DFT-PBEsol run on B2 MgAg, +3% biaxial strain in the (001) plane (remark: doubtful: the k-mesh, or the interpolation on it, may be too coarse) finished: ρ(300 K) = 4.2 micro-ohm cm [experiment: unstrained MgAg (Pm-3m): resistivity = 4.873 μΩ cm]